Computed values

Crystal, Symmetry, Theory, Refractive index at long wavelengths, Electronic permittivity, Refractive index at 589 nm, Birefringence at long wavelengths, Birefringence at 589 nm, Onset of direct absorption at 1 per μm [eV]
trigonal W2MoTe2Se4, No. 156, r²SCAN shifted to the HSE06 gap + spin-orbit coupling, 3.64, 13.2, 4.18, 0.814, 1.118, 1.28